Computed values

r2SCAN+rVV10 predicts that Sr3CrAs3 (Cmce) has a magnetic moment of 3.00 μB/formula unit.

r²SCAN gives Mg₂MnH₇ (No. 59) a net magnetic moment of 0.00 μB/formula unit.

r²SCAN gives K₂AgMgF₆ (No. 123) a total magnetic moment per formula unit of 0.00 μB.

r²SCAN predicts that YScRh5P2 (P4/mmm) has a magnetic moment of 0.00 μB per formula unit.

PBE+U gives CsGdZnSe₃ (No. 63) a net moment of 0.00 μB per formula unit.

HSE gives HfFe₄Ge₂ (No. 136) a net moment of 11.07 μB per formula unit.

r2SCAN+rVV10 predicts that NaThIr (No. 63) has a total magnetic moment of 0.00 μB per formula unit.

r2SCAN+U+rVV10 predicts that Mn(N₂H₅)Cl₃·2H₂O (No. 14) has a net magnetic moment per formula unit of 0.00 μB.

r²SCAN predicts that Hf₂TiPd₉ (No. 123) has a magnetic moment of 0.30 μB/formula unit.

r2SCAN+rVV10 predicts that LiMoAsS (No. 186) has a magnetic moment of 0.00 μB per formula unit.

DFT-LDA predicts that FeRhPt₄ (No. 38) (remark: another spin order may be lower) has a magnetic moment of 4.58 μB/formula unit.

r2SCAN+rVV10 gives Ti₃InBi (No. 129) a magnetic moment of 0.00 μB/formula unit.

r2SCAN+U gives Ni5GeO4(BO3)2 (Pnma) a net moment of 0.00 μB/formula unit.

r²SCAN gives NiAs-type TiTe (remark: the magnetic order is undecided) a net moment of 0.11 μB/formula unit.

r2SCAN+rVV10 predicts that CdAu₂SiTe₄ (No. 121) has a total spin moment of 0.00 μB per formula unit.

r²SCAN gives CsRbMgPb (P4/nmm) a magnetic moment per formula unit of 0.00 μB.

r2SCAN+rVV10 gives BaMg₂Sb₂ (No. 164) a magnetic moment of 0.00 μB per formula unit.

r2SCAN+rVV10 predicts that SrPd3O4 (Pm-3n) has a total spin moment per formula unit of 0.00 μB.

r²SCAN predicts that BaZnO₂ (No. 122) has a net moment of 0.00 μB/formula unit.

r²SCAN gives Cs₂NaVH₆ (No. 164) a total magnetic moment of 0.00 μB per formula unit.

r²SCAN predicts that EuMg₂OsH₈ (No. 164) has a net magnetic moment per formula unit of 7.00 μB.

r²SCAN gives Rb₂ZrF₆ (No. 164) a magnetic moment of 0.00 μB per formula unit.

r²SCAN gives Na₃Y₂Th (No. 164) a total magnetic moment of 0.00 μB/formula unit.

r2SCAN+rVV10 gives CaBi₂Te₄ (No. 166) a magnetic moment per formula unit of 0.00 μB.

r²SCAN gives Sc₃Fe₅Co (No. 164) a total spin moment of 10.2 μB/formula unit.

WC gives NaCl-type TmN (remark: other calculations of this phase find no net moment) a net moment of 1.99 μB/formula unit.

r²SCAN predicts that CaRu₂Ga₃ (No. 63) has a total magnetic moment per formula unit of 0.00 μB.

r²SCAN gives Fe₂PtPdNi₄ (No. 123) (remark: another spin order may be lower) a net moment of 10.42 μB per formula unit.

r2SCAN+rVV10 predicts that C₂₂H₃₄MnN₆O₁₂ (No. 2) has a total spin moment of 5.00 μB per formula unit.

r²SCAN gives PtV2O6 (P42/mnm) a total spin moment per formula unit of 0.00 μB.

r2SCAN+rVV10 gives LiYTe₂ (No. 141) a magnetic moment of 0.00 μB/formula unit.

r²SCAN gives Fe₇Ir₈ (No. 164) (remark: the magnetic order is undecided) a total spin moment of 2.9 μB per formula unit.